{"formula": "TiAu8Al2", "sg": "C2/m", "xc": "r²SCAN", "unit cell volume (22 atoms) [Å³]": 386.5}
{"formula": "Zr2NbSn", "sg": "P4/mmm", "xc": "r²SCAN", "unit-cell volume [Å³]": 84.80, "number of formula units Z": 1}
{"formula": "RuAs4", "sg": "P21/c", "xc": "PBE", "conventional cell volume (Z = 2) [Å³]": 193.1, "volume per atom [Å³]": 19.31}
{"formula": "tin(II) oxide (SnO)", "sg": "R-3", "xc": "PBE", "cell volume (hexagonal axes, Z = 18) [Å³]": 828.0}
{"formula": "Ti2HfVGe4Si4", "sg": "C222", "xc": "r²SCAN", "cell volume [Å³]": 360.8, "number of formula units Z": 2, "volume per atom [Å³]": 15.03}
{"formula": "BaC6", "sg": "P63/mmc", "xc": "r²SCAN", "conventional cell volume [Å³]": 171.4, "number of atoms in the cell": 14}
{"formula": "LaNi4Rh", "sg": "Cmmm", "xc": "r²SCAN", "cell volume [Å³]": 176.2, "number of formula units Z": 2}
{"formula": "Nb3SnS7Se", "sg": "P3m1", "xc": "LDA", "unit cell volume (12 atoms) [Å³]": 231.9}
{"formula": "La2WO6", "sg": "P212121", "xc": "r²SCAN", "volume of the unit cell [Å³]": 1074, "number of formula units Z": 8}
{"formula": "MgZr4O8", "sg": "R-3m", "xc": "MACE-MPA-0 (machine-learned potential)", "cell volume (hexagonal axes, Z = 3) [Å³]": 548.9}
{"formula": "MgPb3S2SeTe", "sg": "I4mm", "xc": "CHGNet 0.3.0 (machine-learned potential)", "unit-cell volume (32 atoms) [Å³]": 924.3, "volume per atom [Å³]": 28.89}
{"formula": "MoNi2Al", "sg": "Fm-3m", "xc": "EAM (force field)", "unit cell volume [Å³]": 220.8, "number of atoms in the cell": 16, "volume per atom [Å³]": 13.80}
{"formula": "YTaN2O", "sg": "C2/m", "xc": "MACE-MPA-0 (machine-learned potential)", "volume of the conventional unit cell [Å³]": 253.9, "number of atoms in the cell": 20}
{"formula": "cerium nickel borocarbide (CeNi2B2C)", "sg": "I4/mmm", "xc": "PET-OMat-S (machine-learned potential)", "cell volume V (12 atoms) [Å³]": 134.3}
{"formula": "MnInVF6", "sg": "C2", "xc": "r2SCAN+U", "volume of the unit cell [Å³]": 303.7, "number of atoms in the cell": 18, "volume per atom [Å³]": 16.87}
{"formula": "ThSbTe2", "sg": "Amm2", "xc": "rev-vdW-DF2", "unit-cell volume [Å³]": 497.1, "number of atoms in the cell": 16}
{"formula": "Li4OsNbO7", "sg": "P1", "xc": "r²SCAN", "unit cell volume [Å³]": 133.4, "number of atoms in the cell": 13, "volume per atom [Å³]": 10.26}
{"formula": "CdGa2GeO6", "sg": "P-3m1", "xc": "PBE+D3(BJ)", "volume of the unit cell (Z = 1) [Å³]": 120.0}
{"formula": "gallium orthoniobate (GaNbO4)", "sg": "I41md", "xc": "PBEsol", "cell volume (24 atoms) [Å³]": 260.6, "volume per atom [Å³]": 10.86}
{"formula": "A15 V3Ir", "xc": "PBEsol", "conventional cell volume [Å³]": 105.7, "number of formula units Z": 2}
{"formula": "NbCu2", "sg": "P6/mmm", "xc": "HSE06", "conventional cell volume (3 atoms) [Å³]": 40.86}
{"formula": "zirconium(IV) carbide (ZrC)", "sg": "P-6m2", "xc": "RPBE", "volume of the unit cell [Å³]": 27.70, "number of formula units Z": 1, "volume per atom [Å³]": 13.85}
{"formula": "TiNb2Al2", "sg": "P4/mbm", "xc": "mBEEF", "cell volume [Å³]": 167.5, "number of atoms in the cell": 10}
{"formula": "anhydrous sodium sulfate (Na2SO4)", "sg": "C2", "xc": "r²SCAN", "conventional cell volume (14 atoms) [Å³]": 189.8, "volume per atom [Å³]": 13.56}
{"formula": "AgF", "sg": "F-43m", "xc": "r²SCAN", "unit cell volume (Z = 4) [Å³]": 153.0}
{"formula": "Cs2Cu2GeBr6", "sg": "C2/m", "xc": "r2SCAN+rVV10", "conventional cell volume (22 atoms) [Å³]": 692.3}
{"formula": "TiSnO4", "sg": "Cmmm", "xc": "MACE-MPA-0 (machine-learned potential)", "cell volume (12 atoms) [Å³]": 139.6}
{"formula": "ordered Cd0.25Zn0.75Se", "sg": "R3m", "xc": "Stillinger-Weber (force field)", "conventional cell volume (hexagonal axes) [Å³]": 574.1, "number of atoms in the cell": 24}
{"formula": "Ge11Si6", "sg": "Imm2", "xc": "HSE06", "volume of the unit cell (Z = 4) [Å³]": 1708}
{"formula": "HfTiMn2Ir2Al2", "sg": "P-4m2", "xc": "r²SCAN", "conventional cell volume [Å³]": 121.0, "number of formula units Z": 1}
{"formula": "LaAsOS2", "sg": "P21/c", "xc": "PBE", "volume of the conventional unit cell (Z = 4) [Å³]": 466.8}
{"formula": "C6H18AlCl3N2", "sg": "Pnma", "xc": "HSE06+D3", "conventional cell volume (Z = 4) [Å³]": 1197}